DFT results

r2SCAN+rVV10 run on LaAsTe(001) on RbErS2(10-11), coincidence cell 3 finished: work of interfacial separation = 0.716 J/m², shortest interatomic distance across the interface = 2.82 Å, interface dipole = 0.544 eV
r2SCAN+rVV10 run on Im-3m Na(110) on I4/mmm NbGa3(001), fit 3 finished: work of interfacial separation = 1.20 J/m², shortest interatomic distance across the interface = 2.86 Å, Φ(Na) − Φ(NbGa3) = -1.71 eV